HSE06 hybrid DFT run on AgNbO₄Zn (I-4, tetragonal), (001) plane strained biaxially by -0.75% finished: strain normal to the (001) plane = 1.020 %